DFT results

| crystal | symmetry | case | observed | theory | remark | result |
|---|---|---|---|---|---|---|
| amorphous Si52Na31Ti17 oxide | - | - | - | r2SCAN+rVV10 | a learned potential made the glass | mass density (ρ) 2.551 g/cm^3; elastic modulus 54.482 GPa; average number of nearest neighbors per cation 4.575; mean bond length 1.969 Å; E_form -2.888 eV per atom |
| VO | Pbcm | - | VO (Fm-3m): density 5.6 g/cm³ | r2SCAN+U | - | calculated density 5.57 g/cm^3; decomposition energy (negative if stable) 363 meV/atom |
| Hf3Ag4S8 | P4332 | - | - | DFT (r2SCAN) | - | calculated density 6.35 g/cm^3; decomposition energy (negative if stable) 38 meV/atom; cohesive energy 4.71 eV per atom |
| amorphous Fe67B20W13 | - | - | - | DFT (r2SCAN) | a learned potential made the glass | mass density (ρ) 9.509 g/cm^3; average coordination number Z 12.22; mean bond length 2.522 Å; E_form 0.106 eV per atom |
| B9C2N9 | Pm | - | - | r2SCAN+rVV10 | - | calculated density 2.34 g/cm^3; decomposition energy (negative if stable) 18 meV/atom; cohesive energy 7.02 eV per atom |
| RhNaAs | P213 | - | - | DFT (r2SCAN) | - | calculated density 5.091 g/cm^3; nearest-neighbor distance averaged over all atoms 2.567 Å; a-axis length 6.399 Å; ⟨dNN⟩ (Na site, 8-fold coordination) 3.251 Å |
| ZnRb2Br4 | Pnma | - | - | DFT (r2SCAN) | - | calculated density 3.68 g/cm^3; decomposition energy (negative if stable) -11 meV/atom; cohesive energy 2.82 eV per atom |
| Nb11O14(AsO4)9 | P-4 | - | - | DFT (r2SCAN) | - | calculated density 4.66 g/cm^3; decomposition energy (negative if stable) 9 meV/atom; cohesive energy 5.56 eV per atom |
| MgHfO3 | R-3 | - | - | hybrid DFT (HSE06) | - | calculated density 7.250 g/cm^3; nearest-neighbor distance averaged over all atoms 2.036 Å; a-axis length 5.308 Å; lattice parameter c 14.12 Å; average distance between Hf and its 6 nearest neighbours 2.096 Å |
| Pt2Pd2Fe3Co3 | Pmn21 | 2 + 2 superlattice | - | DFT-PBEsol | - | calculated density 12.41 g/cm^3; nearest-neighbor distance averaged over all atoms 2.486 Å; a-axis length 3.575 Å; length of lattice vector b 5.290 Å; lattice parameter c 13.41 Å; average distance between Co and its 11 nearest neighbours 2.548 Å |
| V3Ta2Ge | P63/mmc | - | - | DFT (r2SCAN) | - | calculated density 10.90 g/cm^3; decomposition energy (negative if stable) 18 meV/atom; cohesive energy 5.92 eV per atom; N(EF) 1.14 per eV per atom |
| HfZr2TiN4 | Fmmm | - | - | DFT (r2SCAN) | - | calculated density 8.489 g/cm^3; nearest-neighbor distance averaged over all atoms 2.219 Å; a-axis length 6.361 Å; length of lattice vector b 8.999 Å; lattice parameter c 12.71 Å |
| MgNa3P | P4/nmm | - | - | DFT (r2SCAN) | - | calculated density 1.48 g/cm^3; decomposition energy (negative if stable) 47 meV/atom; cohesive energy 2.08 eV per atom; N(EF) 0.24 per eV per atom |
| Hg2KPSe4 | I222 | - | - | DFT (r2SCAN) | - | calculated density 5.813 g/cm^3; nearest-neighbor distance averaged over all atoms 2.488 Å; a-axis length 6.431 Å; lattice parameter c 8.678 Å; ⟨dNN⟩ (Hg site, 2-fold coordination) 2.745 Å |
| Cu3Ir4Fe2 | C2/m | - | - | DFT-PBEsol | - | calculated density 15.68 g/cm^3; nearest-neighbor distance averaged over all atoms 2.553 Å; a-axis length 8.075 Å; length of lattice vector b 3.750 Å; lattice parameter c 7.771 Å; β angle of the conventional unit cell 105.3 deg |
| Ir4ZrMg3 | P4/mmm | - | - | DFT (r2SCAN) | - | calculated density 12.52 g/cm^3; decomposition energy (negative if stable) 7 meV/atom; cohesive energy 5.53 eV per atom; N(EF) 0.32 per eV per atom |
| rocksalt-derived NbMg2N3 | C2/m | - | - | DFT (r2SCAN) | - | calculated density 4.88 g/cm^3; decomposition energy (negative if stable) 17 meV/atom; cohesive energy 5.26 eV per atom |
| amorphous Zn2SnO4 | - | - | - | r2SCAN+rVV10 | a learned potential made the glass | mass density (ρ) 6.05 g/cm^3 |
| Ba2YCu4O8 | Cmmm | - | density 6.1 g/cm³ | DFT (r2SCAN) | - | calculated density 6.15 g/cm^3; decomposition energy (negative if stable) -10 meV/atom; cohesive energy 5.00 eV per atom; N(EF) 0.16 per eV per atom |
| CoPt2 | P-3m1 | - | - | DFT (r2SCAN) | - | calculated density 17.56 g/cm^3; decomposition energy (negative if stable) 40 meV/atom; cohesive energy 5.48 eV per atom; N(EF) 0.84 per eV per atom |
| Nb15Ti | Pm-3m | under biaxial strain of +2.4% in the (110) plane | - | DFT (r2SCAN) | - | calculated density 8.264 g/cm^3; nearest-neighbor distance averaged over all atoms 2.798 Å; smallest first-neighbour distance of titanium 2.844 Å; distance from titanium to the furthest atom in its first coordination sphere 2.912 Å; lattice strain perpendicular to the (110) planes -3.839 % |
| SnZrGe2Si4O16 | Cm | - | - | DFT (r2SCAN) | - | calculated density 5.383 g/cm^3; nearest-neighbor distance averaged over all atoms 1.831 Å; a-axis length 8.751 Å; length of lattice vector b 5.716 Å; lattice parameter c 9.935 Å; β angle of the conventional unit cell 116.1 deg |
| Pa2SnO6 | C2/c | - | - | DFT (r2SCAN) | - | calculated density 8.32 g/cm^3; decomposition energy (negative if stable) 52 meV/atom; cohesive energy 6.93 eV per atom |
| Hf2Rh5PtB | Cm | - | - | DFT (r2SCAN) | - | calculated density 13.74 g/cm^3; decomposition energy (negative if stable) 136 meV/atom; cohesive energy 6.57 eV per atom; N(EF) 0.88 per eV per atom |
| non-crystalline S-Ga-Ge (20 at.% Ga and 18 at.% Ge, balance S) | - | - | - | r2SCAN+rVV10 | a learned potential made the glass | mass density (ρ) 3.141 g/cm^3; elastic modulus 30.4 GPa; average coordination number Z 2.93; mean bond length 2.273 Å; E_form -0.470 eV per atom |
| Ni2Pd2Fe6CoMn | Pm | (1,1) superlattice | - | DFT-PBEsol | doubtful | calculated density 9.282 g/cm^3; nearest-neighbor distance averaged over all atoms 2.477 Å; a-axis length 4.423 Å; length of lattice vector b 2.545 Å; lattice parameter c 12.38 Å; β angle of the conventional unit cell 90.29 deg |
| non-crystalline niobium lanthanum oxide (La/(Nb+La) = 0.37) | - | - | - | r2SCAN+rVV10 | a learned potential made the glass | mass density (ρ) 5.265 g/cm^3; elastic modulus 74.171 GPa; average number of nearest neighbors per cation 6.333; mean bond length 2.207 Å; E_form -3.222 eV per atom |
| Cu | - | +2% axial strain in the [001] direction | unstrained Cu (cubic, Fm-3m): density 8.96 g/cm³ (298 K) | DFT (r2SCAN) | - | calculated density 9.198 g/cm^3; nearest-neighbor distance averaged over all atoms 2.508 Å; smallest first-neighbour distance of copper 2.508 Å; distance from copper to the furthest atom in its first coordination sphere 2.544 Å; mean transverse strain ε_trans -0.806 % |
| V5C2 | C2/c | - | - | OFR2 | - | calculated density 6.29 g/cm^3; N(EF) 0.43 per eV per atom |
| amorphous W63Ti19Al18 | - | - | - | DFT (r2SCAN) | a learned potential made the glass; some cells are partly ordered | mass density (ρ) 13.3 g/cm^3 |
| Ta3Sn4YO13 | P1 | - | - | DFT (r2SCAN) | - | calculated density 6.95 g/cm^3; decomposition energy (negative if stable) 56 meV/atom; cohesive energy 6.25 eV per atom |
| Ta2NbO7F | Cmmm | - | - | DFT (r2SCAN) | - | calculated density 7.33 g/cm^3; decomposition energy (negative if stable) 11 meV/atom; cohesive energy 7.01 eV per atom |